Computed values

Q: What does DFT-r2SCAN give for Mg3In4Sn4 [C2/m]?
A: The λ at the reflectance dip is 600 nm and the reflectance R(λ_dip) is 77 %.

Q: What does DFT-r2SCAN give for Ca2Sn3O8 [C2/m] (at 300 K)?
A: The a-axis lattice thermal conductivity of a single 100 nm grain is 4.2 W m-1 K-1, the phonon thermal conductivity in the b direction inside one 100 nm grain is 6.5 W m-1 K-1 and the κ_L along c in a single 100 nm grain is 7.3 W m-1 K-1.

Q: What does HSE06+SOC give for negative charge carriers (e⁻) in Al4SiO8 [C2/m]?
A: The thermopower S with 1e+18 carriers/cm³ at 900 K is -522 μV K⁻¹, the thermopower S with 1e+19 carriers/cm³ at 900 K is -326 μV K⁻¹ and the thermopower S with 1e+20 carriers/cm³ at 900 K is -146 μV K⁻¹.

Q: What does DFT-r2SCAN give for CoGe7 [P-1]?
A: The highest magnetic moment on any atom is 1.07 Bohr magnetons, the μ_0M is 0.00 T, the absolute value of the spin polarization at E_F is 0.00 % and the energy by which FM order is favored over the best competing order is -20 meV per magnetic atom.

Q: What does r2SCAN+SOC give for negative charge carriers (e⁻) in Hg2GeO4 [Fddd]?
A: The thermopower S with 1e+18 carriers/cm³ at 300 K is -399 μV K⁻¹, the thermopower S with 1e+19 carriers/cm³ at 300 K is -208 μV K⁻¹ and the thermopower S with 1e+20 carriers/cm³ at 300 K is -65 μV K⁻¹.

Q: What does DFT-r2SCAN give for Co2NiIn7 [I4/mmm]?
A: The volume per atom is 20 Å³/atom.

Task: estimate the Stillinger-Weber (force field) result for Hg4SSeTe2 [Amm2].
Answer: lowest Γ-point phonon frequency excluding acoustic modes (imaginary reported as negative) 39.91 cm^-1

Task: estimate the r2SCAN+U result for NaMnGe2O6 [C2/c].
Answer: conduction-band effective mass at 6° from the a axis 1.1 m_e, m_e* along b 1.8 m_e and electron effective mass in a direction tilted 6 degrees from the perpendicular to the ab plane 8.8 m_e

Q: What does DFT-HSE06 give for Hg6SeSTe4 [C2]?
A: The mass density is 7.835 g/cm³, the mean nearest-neighbour distance is 2.557 Å, the a is 21.40 Å, the b-axis length is 4.828 Å, the unit-cell parameter c is 7.875 Å and the conventional-cell β is 108.1 °.

Q: What does MN12-L give for Ta2Ir [I4/mmm] (+1% uniaxial strain along [001])?
A: The DOS near E_F (about ±0.2 eV) is 0.915 states/eV per atom and the average Fermi velocity is 3.903 10⁵ m/s.

Q: What does DFT-r2SCAN give for Mg6AlSn [P4/mmm]?
A: The density of electronic states at ε_F is 0.37 per eV per atom.

Q: What does DFT-r2SCAN give for Rb2HfO3 [P21] (gap: HSE06, wavelength: 470, thickness: 500)?
A: The computed Kane energy parameter of the lowest vertical band-to-band transition is 0.00 eV.

Q: What does DFT-r2SCAN give for Ba2Sc2O5 [Ima2]?
A: The spontaneous polarization P_s is 3.7 μC cm⁻², the upper limit of the energy barrier to polarisation reversal is 12.4 meV/atom, the polar double-well depth (upper bound) is 12.4 meV/atom, the upper bound on the theoretical polarization switching field is 50.1 MV/cm and the E_nonpolar − E_polar is 12.4 meV/atom.

Q: What does r2SCAN+rVV10 with HSE06 band edges give for 1L-PtSeS/1L-SnSb2Te4 (remark: this method failed a lab check: barrier for holes)?
A: The hole barrier from SnSb2Te4 into PtSeS is 1.36 eV.

Q: What does r2SCAN+rVV10 give for C15H11FO [P-1]?
A: The F 2p electron count per atom (filled states) is 5.3 and the F 2p-band center vs. VBM (occupied states) is -6.01 eV.

Task: estimate the r2SCAN+rVV10 result for amorphous Si63Al37 oxynitride with 19% N (remark: a learned potential made the glass; this method failed its lab check; its conductivities tend to be low).
Answer: AF thermal conductivity at 300 K 1.08 W m-1 K-1 and thermal diffusivity D at T = 300 K 0.544 mm²/s